First-principles data

According to anisotropic Eliashberg theory in r²SCAN, tetragonal TmTb3 (I4/mmm) has an anisotropic Eliashberg Tc (r2SCAN) of 3.5 K.